First-principles data

- HgCs2Te2 (space group I4/mmm, tetragonal): DFT (PBEsol) volume of the unit cell 548.1 Å³, number of formula units Z 2
- RbKPdC2 (space group P3m1): MACE-MPA-0 (machine-learned potential) volume of the unit cell 125.6 Å³, number of formula units Z 1
- PtAlLa2Ge2 (space group Pc, monoclinic): DFT (PBEsol) volume of the unit cell 273.0 Å³, number of atoms in the cell 12
- CrZr5 (space group Cmmm, orthorhombic): PET-OMat-S (machine-learned potential) (remark: doubtful: it relaxed to a cell whose proportions differ from the given one's by over 8%) volume of the unit cell 255.4 Å³, number of atoms in the cell 12
- vanadium pentoxide (V2O5) (space group P-62m, hexagonal): r2SCAN+rVV10 volume of the unit cell (Z = 1) 104.4 Å³
- Nb2MnSe4 (space group C2/m, monoclinic): r2SCAN meta-GGA volume of the unit cell 286.4 Å³, number of atoms in the cell 14
- C4H5N3O2 (space group P1): optPBE-vdW volume of the unit cell (14 atoms) 135.1 Å³, volume per atom 9.652 Å³
- TaBiK2O6 (space group Fm-3m, cubic): HSE06 hybrid DFT volume of the unit cell 534.8 Å³, number of formula units Z 4, volume per atom 13.37 Å³
- NiTb2Si3 (space group P6/mmm, hexagonal): r2SCAN meta-GGA volume of the unit cell (12 atoms) 221.8 Å³
- In2AlMnEu (space group P4/mmm, tetragonal): r2SCAN meta-GGA (remark: doubtful) volume of the unit cell (Z = 1) 121.1 Å³
- Ti3Ir2Pt (space group P4/mmm): AM05 volume of the unit cell (Z = 1) 88.16 Å³
- AlGa2ZnNiGd (space group Cmcm, orthorhombic): r2SCAN+rVV10 volume of the unit cell 396.2 Å³, number of atoms in the cell 24
- stannous sulfate (SnSO4) (space group Pnma, orthorhombic): r2SCAN+rVV10 volume of the unit cell 331.4 Å³, number of formula units Z 4
- La2Bi4O9 (space group C2): DFT (PBEsol) volume of the unit cell (Z = 2) 492.0 Å³
- Zr3Hf3N8 (space group R-3m): WC volume of the unit cell (hexagonal axes) 556.5 Å³, number of formula units Z 3, volume per atom 13.25 Å³
- Pd2Na (space group Fd-3m, cubic): r2SCAN+SOC volume of the unit cell 425.0 Å³, number of atoms in the cell 24